DFT (LDA) predicts that PdCo2PtSn2 in P3m1, no. 156 has a net magnetic moment of 0.28 μB/formula unit.
r²SCAN+rVV10 gives BaOsNbO6 in P312, no. 149 a total magnetic moment of 0.00 μB per formula unit.
DFT-r2SCAN predicts that Li7VN4 (lithium nitridovanadate) in P-43m, no. 215 has a net moment per formula unit of 0.00 μB.
r²SCAN+U gives SrMg14CoO16 in Pmmm, no. 47 a net magnetic moment of 0.00 μB per formula unit.
r²SCAN+U gives spinel zinc cobaltite a total spin moment of 0.00 μB/formula unit.
DFT-HSE06 predicts that FeCu4S5 in I-4 has a net magnetic moment of 2.0 μB per formula unit.
DFT-PBE gives Eu3Ta2O3N4 in I4/mmm, no. 139 a magnetic moment of 19.00 μB/formula unit.
DFT-PBE gives VTaSe4 in P-6m2 (remark: another spin order may be lower) a net moment of 0.96 μB per formula unit.